cubic Zr4Cu7Al4 (No. 215), He_{i} by DFT (r2SCAN) -> binding energy for single-He insertion -1.79 eV, volume change on inserting one He atom 4.1 Å^3, M_tot(host cell + one He atom) − M_tot(host cell) 0.00 μB